First-principles data

Formula; Symmetry; Theory; Result
Rh2SnTe; P2_1/c; r2SCAN; "rhodium 4d occupation number per atom 8.4; barycentre of the filled part of the Rh 4d band referenced to the Fermi energy -2.81 eV; tin 5s occupation number per atom 1.4; barycentre of the filled part of the Sn 5s band referenced to the Fermi energy -8.10 eV; tin 5p occupation number per atom 2.5; barycentre of the filled part of the Sn 5p band referenced to the Fermi energy -3.76 eV"
LiCePu2S4; P2/m; r2SCAN; "sulfur 3p occupation number per atom 4.5; barycentre of the filled part of the S 3p band referenced to the Fermi energy -4.24 eV"
CsNaSeF6; P312; r2SCAN; "cesium 5p occupation number per atom 6.0; cesium 5p band centre (filled states only, valence band top at zero) -5.78 eV; selenium 4p occupation number per atom 1.6; selenium 4p band centre (filled states only, valence band top at zero) -6.20 eV; fluorine 2p occupation number per atom 5.5; fluorine 2p band centre (filled states only, valence band top at zero) -3.18 eV"
Au2NbAl; P4/mmm; r2SCAN; "gold 5d occupation number per atom 9.6; barycentre of the filled part of the Au 5d band referenced to the Fermi energy -5.56 eV; niobium 4d occupation number per atom 4.3; barycentre of the filled part of the Nb 4d band referenced to the Fermi energy -2.07 eV; aluminum 3p occupation number per atom 2.5; barycentre of the filled part of the Al 3p band referenced to the Fermi energy -4.84 eV"
Na3Pu2ZrS6; C2/m; r2SCAN; "plutonium 6d occupation number per atom 2.0; plutonium 5f occupation number per atom 5.4; barycentre of the filled part of the Pu 5f band referenced to the Fermi energy -1.00 eV; zirconium 4d occupation number per atom 2.6; sulfur 3p occupation number per atom 4.8; barycentre of the filled part of the S 3p band referenced to the Fermi energy -3.97 eV"
MgTaNbO6; P-31c; r2SCAN; "tantalum 5d occupation number per atom 2.3; tantalum 5d band centre (filled states only, valence band top at zero) -3.62 eV; niobium 4d occupation number per atom 2.5; niobium 4d band centre (filled states only, valence band top at zero) -3.67 eV; oxygen 2p occupation number per atom 4.9; oxygen 2p band centre (filled states only, valence band top at zero) -2.22 eV"
Fe11Ga13O32; P-1; r2SCAN+U; "iron 3d occupation number per atom 6.0; iron 3d band centre (filled states only, valence band top at zero) -4.45 eV; gallium 4s occupation number per atom 0.5; gallium 4s band centre (filled states only, valence band top at zero) -7.79 eV; gallium 4p occupation number per atom 0.7; gallium 4p band centre (filled states only, valence band top at zero) -5.77 eV"
Ba2InGa3Al4; P-4m2; r2SCAN; "barium 5p occupation number per atom 5.9; barycentre of the filled part of the Ba 5p band referenced to the Fermi energy -13.76 eV; indium 5s occupation number per atom 1.1; barycentre of the filled part of the In 5s band referenced to the Fermi energy -5.92 eV; indium 5p occupation number per atom 2.3; barycentre of the filled part of the In 5p band referenced to the Fermi energy -3.20 eV"
Ba4AgBi8; Pmm2; r2SCAN+rVV10; "barium 5p occupation number per atom 6.0; barycentre of the filled part of the Ba 5p band referenced to the Fermi energy -13.93 eV; silver 4d occupation number per atom 9.8; barycentre of the filled part of the Ag 4d band referenced to the Fermi energy -5.18 eV; bismuth 6s occupation number per atom 1.9; barycentre of the filled part of the Bi 6s band referenced to the Fermi energy -10.72 eV"
PbNi(SO4)2; C2/m; r2SCAN+U; "lead 6s occupation number per atom 2.0; lead 6s band centre (filled states only, valence band top at zero) -5.12 eV; lead 6p occupation number per atom 0.7; lead 6p band centre (filled states only, valence band top at zero) -4.34 eV; nickel 3d occupation number per atom 8.2; nickel 3d band centre (filled states only, valence band top at zero) -2.29 eV"
K2HgPdBr6; P2_1/c; r2SCAN+rVV10; "potassium 3p occupation number per atom 6.0; potassium 3p band centre (filled states only, valence band top at zero) -12.90 eV; mercury 5d occupation number per atom 9.9; mercury 5d band centre (filled states only, valence band top at zero) -6.52 eV; palladium 4d occupation number per atom 8.9; palladium 4d band centre (filled states only, valence band top at zero) -1.94 eV"
Lu4Os7Ge6; Im-3m; r2SCAN; "lutetium 5d occupation number per atom 2.3; barycentre of the filled part of the Lu 5d band referenced to the Fermi energy -3.29 eV; lutetium 4f occupation number per atom 14; barycentre of the filled part of the Lu 4f band referenced to the Fermi energy -4.22 eV; osmium 5d occupation number per atom 7.1; barycentre of the filled part of the Os 5d band referenced to the Fermi energy -2.50 eV"
K3La2ScS6; C2/m; r2SCAN+rVV10; "potassium 3p occupation number per atom 6.0; potassium 3p band centre (filled states only, valence band top at zero) -12.62 eV; lanthanum 5d occupation number per atom 1.8; lanthanum 4f occupation number per atom 0.2; lanthanum 4f band centre (filled states only, valence band top at zero) -0.71 eV; scandium 3d occupation number per atom 1.5"
Ba6Sn2NS; Fm-3m; r2SCAN+rVV10; "nitrogen 2p occupation number per atom 4.8; barycentre of the filled part of the N 2p band referenced to the Fermi energy -1.11 eV; sulfur 3p occupation number per atom 5.3; barycentre of the filled part of the S 3p band referenced to the Fermi energy -3.05 eV"
Sc3Ir4Ga; Pmmm; r2SCAN; "scandium 3d occupation number per atom 1.9; barycentre of the filled part of the Sc 3d band referenced to the Fermi energy -3.22 eV; iridium 5d occupation number per atom 8.1; barycentre of the filled part of the Ir 5d band referenced to the Fermi energy -3.23 eV; gallium 4s occupation number per atom 1.1; barycentre of the filled part of the Ga 4s band referenced to the Fermi energy -8.02 eV"
Ho4Rh7Ge6; Im-3m; r2SCAN; "germanium 4p occupation number per atom 2.8; barycentre of the filled part of the Ge 4p band referenced to the Fermi energy -3.27 eV"
Rb4MgH6; P4/mnc; r2SCAN; "rubidium 4p occupation number per atom 6.0; rubidium 4p band centre (filled states only, valence band top at zero) -10.59 eV; hydrogen 1s occupation number per atom 1.7; hydrogen 1s band centre (filled states only, valence band top at zero) -0.79 eV"
GdYZn2As2O2; P4mm; r2SCAN; "oxygen 2p occupation number per atom 4.9; oxygen 2p band centre (filled states only, valence band top at zero) -4.30 eV"
Co12Ni17; I-43m; r2SCAN; "cobalt 3d occupation number per atom 7.7; barycentre of the filled part of the Co 3d band referenced to the Fermi energy -3.21 eV; nickel 3d occupation number per atom 8.8; barycentre of the filled part of the Ni 3d band referenced to the Fermi energy -2.25 eV"
Ga(IO3)3; P63; r2SCAN; "oxygen 2p occupation number per atom 4.9; oxygen 2p band centre (filled states only, valence band top at zero) -2.14 eV"
MoPt2Cu; Pmmm; r2SCAN; "molybdenum 4d occupation number per atom 5.2; barycentre of the filled part of the Mo 4d band referenced to the Fermi energy -3.14 eV; platinum 5d occupation number per atom 8.9; barycentre of the filled part of the Pt 5d band referenced to the Fermi energy -4.19 eV; copper 3d occupation number per atom 9.7; barycentre of the filled part of the Cu 3d band referenced to the Fermi energy -2.83 eV"
Y4(Te4O10)(SO4)4; P-1; r2SCAN; "sulfur 3p occupation number per atom 1.2; sulfur 3p band centre (filled states only, valence band top at zero) -6.28 eV; oxygen 2p occupation number per atom 4.9; oxygen 2p band centre (filled states only, valence band top at zero) -2.53 eV"
SrZnAsCl; R-3m; r2SCAN+rVV10; "chlorine 3p occupation number per atom 5.7; chlorine 3p band centre (filled states only, valence band top at zero) -4.16 eV"
LaPu2I6; C2/m; r2SCAN+rVV10; "iodine 5p occupation number per atom 5.1; barycentre of the filled part of the I 5p band referenced to the Fermi energy -4.23 eV"
TbCu2Ge2; I4/mmm; r2SCAN; "germanium 4p occupation number per atom 3.2; barycentre of the filled part of the Ge 4p band referenced to the Fermi energy -3.61 eV"
CaGaAlSe4; P4/nbm; r2SCAN+rVV10; "gallium 4s occupation number per atom 1.0; gallium 4s band centre (filled states only, valence band top at zero) -6.89 eV; gallium 4p occupation number per atom 1.8; aluminum 3p occupation number per atom 1.6; selenium 4p occupation number per atom 4.7; selenium 4p band centre (filled states only, valence band top at zero) -2.02 eV"
LaMgIn2; P4/mmm; r2SCAN; "indium 5p occupation number per atom 2.2; barycentre of the filled part of the In 5p band referenced to the Fermi energy -1.92 eV"
Pt7Ag3; Amm2; r2SCAN; "platinum 5d occupation number per atom 9.0; barycentre of the filled part of the Pt 5d band referenced to the Fermi energy -2.92 eV; silver 4d occupation number per atom 9.8; barycentre of the filled part of the Ag 4d band referenced to the Fermi energy -4.41 eV"
LaNb2N3; Immm; r2SCAN; "lanthanum 5d occupation number per atom 1.6; barycentre of the filled part of the La 5d band referenced to the Fermi energy -3.56 eV; lanthanum 4f occupation number per atom 0.3; barycentre of the filled part of the La 4f band referenced to the Fermi energy -2.53 eV; niobium 4d occupation number per atom 3.4; barycentre of the filled part of the Nb 4d band referenced to the Fermi energy -3.88 eV"
C13H10CdCl2N6; P-1; r2SCAN+rVV10; "hydrogen 1s occupation number per atom 0.7; hydrogen 1s band centre (filled states only, valence band top at zero) -5.68 eV; chlorine 3p occupation number per atom 5.7; chlorine 3p band centre (filled states only, valence band top at zero) -0.56 eV"
Tl3Cr2HfSe6; C2/m; r2SCAN; "thallium 6s occupation number per atom 1.8; barycentre of the filled part of the Tl 6s band referenced to the Fermi energy -5.94 eV; thallium 6p occupation number per atom 1.0; chromium 3d occupation number per atom 4.7; barycentre of the filled part of the Cr 3d band referenced to the Fermi energy -2.81 eV; hafnium 5d occupation number per atom 2.6"
MgZr4Se8; C2/m; r2SCAN; "zirconium 4d occupation number per atom 2.8; selenium 4p occupation number per atom 4.6; barycentre of the filled part of the Se 4p band referenced to the Fermi energy -3.68 eV"